Compound  Symmetry  Functional  Result  measured
hexagonal YRu3B2  P6/mmm  PBEsol  volumetric mass density 8.91 g/cm^3; DOS at EF 0.58 per eV per atom  -
Ba3AlS4Cl  Pnma  r2SCAN+rVV10  volumetric mass density 4.06 g/cm^3; decomposition energy ΔEd (compound minus competing phases) -37 meV atom⁻¹; cohesive energy 5.01 eV per atom  -
PbCl2-type ThS2  Pnma  r2SCAN  volumetric mass density 7.24 g/cm^3; decomposition energy ΔEd (compound minus competing phases) 13 meV atom⁻¹; cohesive energy 6.25 eV per atom  density = 7.36 g/cm³ (orthorhombic), cohesive energy = 6.15 eV per atom (heats of formation)
RaNbF6  R-3m  r2SCAN  volumetric mass density 5.62 g/cm^3; decomposition energy ΔEd (compound minus competing phases) -46 meV atom⁻¹; cohesive energy 5.29 eV per atom  -